We ran PBE+D3 on ordered Mg<sub>0.6</sub>Zn<sub>0.4</sub>O (I4/mmm) and found that its unit-cell volume (20 atoms) is 192.1 Å³. We ran PET-OMat-S (machine-learned potential) on Ca<sub>2</sub>HfMnBi<sub>4</sub> (P-4m2) and found that its unit-cell volume (8 atoms) is 226.3 Å³. We ran r2SCAN on W<sub>9</sub>Si<sub>5</sub> (I4/mcm) and found that its unit cell volume (Z = 4) is 809.2 Å³ and its volume per atom is 14.45 Å³. When FeNi<sub>2</sub>Pt<sub>2</sub> (P4/m) is calculated with r2SCAN, the volume of the unit cell (10 atoms) is 129.7 Å³. We ran LDA on Ni<sub>5</sub>Al<sub>3</sub> (Im-3m) and found that its unit-cell volume (Z = 2) is 176.2 Å³ and its volume per atom is 11.01 Å³. We ran r2SCAN on Ta<sub>2</sub>NbGe<sub>4</sub>Si<sub>2</sub> (C222) and found that its cell volume V (18 atoms) is 279.6 Å³. When Ta<sub>2</sub>Ir (I4/mmm) is calculated with PBEsol, the conventional cell volume (6 atoms) is 99.10 Å³. We ran r2SCAN on rutile TaO2 (P42/mnm) and found that its unit cell volume is 70.26 Å³ and its number of atoms in the cell is 6. When Mn<sub>3</sub>As (Cmcm) is calculated with r2SCAN, the cell volume V (16 atoms) is 244.6 Å³. We ran rVV10 on TiSn<sub>3</sub>SSe<sub>7</sub> (P3m1) and found that its volume of the unit cell (Z = 1) is 307.1 Å³. When SrIn<sub>2</sub>O<sub>4</sub> (Ama2) is calculated with PBEsol, the conventional cell volume (28 atoms) is 485.1 Å³. We ran r²SCAN+rVV10 on Bi<sub>2</sub>Ge<sub>3</sub>Te<sub>6</sub> (R3m) and found that its volume of the unit cell (hexagonal axes) is 999.9 Å³ and its number of formula units Z is 3. When Mn<sub>2</sub>MoO<sub>6</sub> (Aea2) is calculated with r²SCAN+U, the unit cell volume (36 atoms) is 443.5 Å³. When GdMnRuGe<sub>2</sub> (I-4m2) is calculated with PET-OMat-S (machine-learned potential), the unit cell volume (10 atoms) is 176.2 Å³. When MgZn2Se3 (P3m1) is calculated with PBEsol, the unit-cell volume (Z = 1) is 141.4 Å³ and the volume per atom is 23.56 Å³. We ran r2SCAN on HoNiGe<sub>3</sub> (Cmmm) and found that its unit-cell volume is 352.6 Å³, its number of atoms in the cell is 20 and its volume per atom is 17.63 Å³. We ran r2SCAN on FeAu(CN)3 (P21/m) and found that its volume of the unit cell (Z = 2) is 251.5 Å³ and its volume per atom is 15.72 Å³. When SrCo<sub>2</sub>Ga<sub>5</sub> (Immm) is calculated with HSE06, the unit cell volume (16 atoms) is 279.1 Å³. When ordered Ba<sub>0.75</sub>Ca<sub>0.25</sub>O (Cmmm) is calculated with r2SCAN, the cell volume is 310.8 Å³ and the number of atoms in the cell is 16. We ran PBEsol on HfNi<sub>2</sub>Ga (Fm-3m) and found that its unit cell volume is 216.3 Å³ and its number of formula units Z is 4. When CuZn<sub>2</sub>ScS<sub>4</sub> (P3m1) is calculated with r2SCAN, the unit cell volume is 150.7 Å³ and the number of formula units Z is 1. When Y<sub>8</sub>O<sub>8</sub>STe<sub>3</sub> (P4/mmm) is calculated with MACE-MPA-0 (machine-learned potential), the volume of the unit cell is 374.8 Å³ and the number of atoms in the cell is 20. When Pt<sub>3</sub>Co<sub>5</sub>Si<sub>8</sub> (Cm) is calculated with PET-OMat-S (machine-learned potential), the conventional cell volume is 420.1 Å³ and the number of atoms in the cell is 32. We ran PET-OMAD-S (machine-learned potential) on In<sub>2</sub>Al<sub>2</sub>GaAs<sub>4</sub>Sb (Cm) and found that its volume of the unit cell (20 atoms) is 521.3 Å³ and its volume per atom is 26.06 Å³.